Calculated properties

[r2SCAN meta-GGA] monoclinic Pd₄AuSn [No. 12]: states at the Fermi level per eV per atom of its element (Pd 4d) = 0.36, states at the Fermi level per eV per atom of its element (Au 5d) = 0.15, states at the Fermi level per eV per atom of its element (Sn 5s) = 0.12, states at the Fermi level per eV per atom of its element (Sn 5p) = 0.37
[r2SCAN meta-GGA] Zr2NbGe6 [C222]: reflectance (450 nm) = 58 %, reflectance (550 nm) = 57 %, reflectance (633 nm) = 56 %, reflectance (650 nm) = 57 %
[r2SCAN meta-GGA] rhombohedral Zr₆RhIn [No. 148]: mean Bader basin volume (Zr) = 19.2 Å³, mean Bader basin volume (Rh) = 28.6 Å³, mean Bader basin volume (In) = 28.0 Å³
[r2SCAN meta-GGA] SrMo2O4(AsO4)2 [P21/c]: shear modulus = 33 GPa, Young's modulus = 84 GPa
[HSE06 hybrid DFT] tetragonal In₂Te₃ [No. 109], I(Te) defect, 4a site at (0, 0, 0.61) (remark: further charges may be stable): transition level above valence band (+1/-1) = 1.23 eV, transition level below conduction band (+1/-1) = 0.68 eV
[r2SCAN meta-GGA] Sr2NF [R-3m]: formation energy = -2.08 eV per atom
[r2SCAN meta-GGA] Sc39N34 [P-3m1]: formation energy = -2.03 eV per atom
[r2SCAN meta-GGA] orthorhombic TaMo₃ [No. 74]: formation energy = -0.14 eV per atom
[MACE-MPA-0 (machine-learned potential)] hexagonal YLiO₂ [No. 194]: formation energy = -2.97 eV per atom
[r²SCAN + SOC] rhombohedral NiIr₄ [No. 166]: spin magnetisation = 0.13 T
[r²SCANh] Nb7TcB8O32 [I-42m]: magnetic moment = 0.00 μB per atom
[r2SCAN meta-GGA] tetragonal Y₂O₂(SO₄) [No. 121]: hole mass (in the ab plane) = 2.1 m_e, hole mass (along c) = 43 m_e